DFT results

We ran r2SCAN meta-GGA on monoclinic GeIrS in P21/c and found that its energy above hull is 0.0 meV/atom, its cohesive energy is 5.20 eV/atom, its density is 9.85 g/cm³ and its formation energy with spin-orbit coupling is -0.533 eV/atom.